First-principles data

r2SCAN meta-GGA predicts that a (10-11)-oriented Co3WGe4 surface in R3 has an adsorption energy of intact NH3 (r²SCAN) of -0.87 eV.